Computed values

a dielectric-dependent hybrid + spin-orbit coupling run on β-Al₁.₅In₀.₂₅Ga₀.₂₅O₃/β-Ga₁.₅Al₀.₅O₃ heterostructure on β-Al₁.₅In₀.₂₅Ga₀.₂₅O₃(001) (remark: this method failed a lab check: barrier for holes) finished: hole barrier from the first layer into the second = -0.269 eV
r2SCAN+rVV10 run on TlAs4O6Br [P6/mmm] finished: bulk modulus = 48 GPa
HSE06 run on Cu₂TlAlS₄ (copper thallium aluminum sulfide) [I-4] finished: volume = 20.5 Å³ per atom
r2SCAN+rVV10 run on Cs₆PbI₈ (cesium lead iodide) [R-3] finished: energy above hull = 35 meV/atom, cohesive energy = 2.86 eV/atom, density = 4.31 g/cm³, formation energy with spin-orbit coupling = -1.537 eV/atom